DFT results

Within r²SCAN, AuCu3-type Sn<sub>3</sub>Gd is found to have a cell volume (4 atoms) of 104.1 Å³.